Formula; Space group; Theory; Calculated band gap [eV]
CaSnS2; R-3m, rhombohedral; r²SCANh; 1.97
Sr2Ca2Be3(SO4)F12; P-4m2, tetragonal; HSE06; 8.41